DFT results

At the PBE0 level, a zinc atom occupying a gallium lattice site adjacent to a tin atom occupying a gallium lattice site in β-gallium sesquioxide shows a binding energy (positive if they attract) (Sn_Ga(+1) + Zn_Ga(+1) → Sn_Ga–Zn_Ga(+2)) of -0.29 eV, a binding energy (positive if they attract) (Sn_Ga(+1) + Zn_Ga(0) → Sn_Ga–Zn_Ga(+1)) of 0.05 eV and a binding energy (positive if they attract) (Sn_Ga(+1) + Zn_Ga(-1) → Sn_Ga–Zn_Ga(0)) of 0.48 eV.

At the r2SCAN level, Sr2Pd3O8 (R-3m, no. 166) shows a lattice thermal conductivity in its best direction at 300 K by the Boltzmann equation in r2SCAN of 21.18 W/(m K).

According to MACE-MPA-0 (machine-learned potential), InAl2Sb3 (I-4m2, no. 119) has a lowest optical phonon at the zone centre (negative if imaginary) of 51.51 cm⁻¹.

At the r²SCAN, from the optical spectrum level, CaHf2N3 (P-3m1, no. 164) shows a plasma energy of the free electrons of 4.58 eV.

According to r2SCAN, Sc3VC3 (Cmcm) has a log moment slope with log volume of 1.44 and a hydrostatic bulk modulus of 138 GPa.

At the HISS level, CuRh2 (P-3m1, no. 164) shows a density of states within about 0.2 eV of the Fermi level of 0.645 states/eV per atom and a mean Fermi velocity of 5.756 10⁵ m/s.

According to r²SCAN+rVV10, P63/m Ti3Se4(11-20) on P6/mmm ScB2(11-20) has a work of separation of 1.77 J/m², a shortest distance across of 2.12 Å and a contact potential of 0.76 eV.

According to r²SCAN+rVV10, P63/mmc AuSn(10-11) on P4/mmm BaNb4O6(001) has a work of separation of 1.05 J/m², a shortest distance across of 2.41 Å and a contact potential of 3.46 eV.